{"formula": "Sc4N2S3", "sg": "C2/m, monoclinic", "xc": "r2SCAN+rVV10", "cell volume V [Å³]": 311.0, "number of atoms in the cell": 18}
{"formula": "Pb2SSe", "sg": "P4mm", "xc": "rev-vdW-DF2", "cell volume V [Å³]": 112.0, "number of atoms in the cell": 4}
{"formula": "LiVMoO6", "sg": "Cm, monoclinic", "xc": "r2SCAN+rVV10", "cell volume V (Z = 2) [Å³]": 205.0}
{"formula": "Pb4HgSeTe4", "sg": "I4mm, tetragonal", "xc": "r²SCAN", "cell volume V (20 atoms) [Å³]": 657.5, "volume per atom [Å³]": 32.88}
{"formula": "Au", "xc": "GGA-PBE", "cell volume V [Å³]": 71.84, "number of atoms in the cell": 4}
{"formula": "CeAuSb", "sg": "P6_3/mmc, hexagonal", "xc": "r²SCAN", "cell volume V (Z = 4) [Å³]": 317.0, "volume per atom [Å³]": 26.42}
{"formula": "BaZnSn2", "sg": "P4/nmm", "xc": "r²SCAN", "cell volume V [Å³]": 245.8, "number of atoms in the cell": 8}
{"formula": "antifluorite Rb2O", "sg": "Fm-3m", "xc": "GGA-PBEsol", "cell volume V [Å³]": 300.7, "number of formula units Z": 4}
{"formula": "Ni2Ge", "sg": "P6_3/mmc, hexagonal", "xc": "r²SCAN", "cell volume V [Å³]": 69.09, "number of atoms in the cell": 6, "volume per atom [Å³]": 11.51}
{"formula": "CsSnClI2", "sg": "Pmmm, orthorhombic", "xc": "SevenNet-0 (machine-learned potential)", "cell volume V [Å³]": 221.1, "number of formula units Z": 1}
{"formula": "hexagonal CsMgCl3", "sg": "P6_3/mmc, hexagonal", "xc": "GGA-PBE", "cell volume V [Å³]": 300.6, "number of formula units Z": 2, "volume per atom [Å³]": 30.06}
{"formula": "W", "xc": "GGA-PBE", "cell volume V (2 atoms) [Å³]": 32.28, "volume per atom [Å³]": 16.14}
{"formula": "Ba4Mg4Bi2SbAsH4", "sg": "Pm, monoclinic", "xc": "rSCAN", "cell volume V (16 atoms) [Å³]": 410.0}
{"formula": "Ti3Au2C2", "sg": "R-3m, rhombohedral", "xc": "r²SCAN", "cell volume V (hexagonal axes) [Å³]": 282.2, "number of formula units Z": 3}
{"formula": "Na2LiBP2", "sg": "P2_1/c, monoclinic", "xc": "r2SCAN+rVV10", "cell volume V (24 atoms) [Å³]": 478.6}
{"formula": "Ca4Mg6Zn3In", "sg": "P1, triclinic", "xc": "PET-MAD-S 1.6 (machine-learned potential)", "cell volume V [Å³]": 350.1, "number of atoms in the cell": 14}
{"formula": "Nb4PdPt5", "sg": "Cmmm", "xc": "GGA-PBEsol", "cell volume V (Z = 2) [Å³]": 313.0}
{"formula": "Si3C", "sg": "P-3m1", "xc": "PET-MAD-S 1.6 (machine-learned potential)", "cell volume V (8 atoms) [Å³]": 132.9}
{"formula": "ZrNbC2", "sg": "P4/mmm, tetragonal", "xc": "GGA-PBE", "cell volume V (Z = 1) [Å³]": 48.35}
{"formula": "SrGeSe2", "sg": "Pmc2_1, orthorhombic", "xc": "r2SCAN+rVV10", "cell volume V (8 atoms) [Å³]": 206.5, "volume per atom [Å³]": 25.81}
{"formula": "Pb2NiWO6", "sg": "Fm-3m, cubic", "xc": "PET-OMat-S (machine-learned potential)", "cell volume V (40 atoms) [Å³]": 522.1}
{"formula": "Mn3Co3Ga2", "sg": "R3m, rhombohedral", "xc": "r²SCAN", "cell volume V (hexagonal axes, 24 atoms) [Å³]": 291.4, "volume per atom [Å³]": 12.14}
{"formula": "Ge2C", "sg": "P3m1, trigonal", "xc": "GGA-PBE", "cell volume V (Z = 2) [Å³]": 92.98}
{"formula": "SnCuPF", "sg": "P4/mmm, tetragonal", "xc": "GGA-PBEsol", "cell volume V [Å³]": 67.65, "number of formula units Z": 1, "volume per atom [Å³]": 16.91}